DFT results

| formula | symmetry | functional | mean electron effective mass [m_e] | lab value |
|---|---|---|---|---|
| zinc-blende GaAs | F-43m | DFT (PBE) | 0.02 | electron mass = 0.067 m_e (cubic, 300 K) |